CdSc2O4 (P-42m) (on the lattice of CdGa2O4) was studied in B3LYP, where its lowest ω_opt(Γ) (< 0 if imaginary) equals 62.24 cm⁻¹.
Within GGA-PBEsol, Mn4NiIr3 (I4/mmm) is found to have a lowest ω_opt(Γ) (< 0 if imaginary) of 121.2 cm⁻¹.
NbS (P-6m2) ((10-10) in-plane biaxial strain of -2%) was studied in r²SCAN, where its lowest ω_opt(Γ) (< 0 if imaginary) equals 374.9 cm⁻¹.
Within HSE06, MoSi2-type Au2Al (I4/mmm) (under uniaxial strain of +1.6% in the [110] direction) is found to have a lowest ω_opt(Γ) (< 0 if imaginary) of 78.87 cm⁻¹.